{"formula": "tetragonal barium palladium zinc silicide (BaPdZn2Si)", "sg": "I4mm", "xc": "hybrid DFT (HSE06)", "volume of the unit cell [Å³]": 209.8, "number of formula units Z": 2}
{"formula": "trigonal ordered Ge0.75Si0.25", "sg": "P-3m1", "xc": "DFT (PBE)", "unit-cell volume [Å³]": 183.6, "number of atoms in the cell": 8}
{"formula": "rhombohedral potassium cadmium arsenide (K4CdAs2)", "sg": "R-3m", "xc": "PET-OMat-S (machine-learned potential)", "unit cell volume (hexagonal axes, Z = 3) [Å³]": 830.9}
{"formula": "CdSnAs2", "sg": "Ama2", "xc": "r2SCAN+D3(BJ)", "volume of the conventional unit cell [Å³]": 898.0, "number of atoms in the cell": 32}
{"formula": "tetragonal CuIn3N2S2", "sg": "P-4m2", "xc": "SevenNet-l3i5 (machine-learned potential)", "conventional cell volume (8 atoms) [Å³]": 148.6}
{"formula": "TaCo3Zn2", "sg": "P4/mmm", "xc": "DFT (PBEsol)", "cell volume [Å³]": 73.24, "number of atoms in the cell": 6}
{"formula": "RbK4AuP2", "sg": "R-3m", "xc": "MS1", "cell volume (hexagonal axes) [Å³]": 754.8, "number of atoms in the cell": 24}
{"formula": "NiAlAsSe", "sg": "R3m", "xc": "BEEF-vdW", "cell volume V (hexagonal axes) [Å³]": 258.5, "number of formula units Z": 3}
{"formula": "hexagonal tin silicide (SnSi2)", "sg": "P6/mmm", "xc": "MACE-MPA-0 (machine-learned potential)", "conventional cell volume (Z = 1) [Å³]": 62.18, "volume per atom [Å³]": 20.73}
{"formula": "orthorhombic Pd-Au compound PdAu", "sg": "Imm2", "xc": "DFT (r2SCAN)", "unit cell volume [Å³]": 259.6, "number of atoms in the cell": 16}
{"formula": "tetragonal gallium aluminum antimonide (GaAl2Sb3)", "sg": "I-4m2", "xc": "PET-OMat-S (machine-learned potential)", "volume of the unit cell (Z = 2) [Å³]": 362.0}
{"formula": "orthorhombic rhodium gallium germanide (RhGaGe2)", "sg": "Cmcm", "xc": "DFT (r2SCAN)", "volume of the unit cell (16 atoms) [Å³]": 263.5}